Within r2SCAN meta-GGA, Cu4Si3Ti (P4/mmm, #123) is found to have a unit cell volume (Z = 1) of 109.4 Å³.
CdCsF6Sc (P312, #149) was studied in r2SCAN meta-GGA, where its unit cell volume equals 184.0 Å³ and its number of formula units Z equals 1.
Within HSE06 hybrid DFT, Ag8Pb (I4/mmm, #139) is found to have a volume of the conventional unit cell (18 atoms) of 339.0 Å³.
CdHgS3Zn (Cm, #8) was studied in r2SCAN meta-GGA, where its unit cell volume (12 atoms) equals 281.4 Å³ and its volume per atom equals 23.45 Å³.